Computed values

Tl₃LiO₂ in C2/m | r2SCAN+rVV10 shifted to the HSE06 gap | calculated absorption onset relative to the band gap 0.23 eV | direct absorption onset at α = 10 μm⁻¹ 2.10 eV | coefficient of direct absorption for 589 nm light 10 per μm | photovoltaic efficiency limit of a 0.5 μm film from direct optical transitions 26.1 %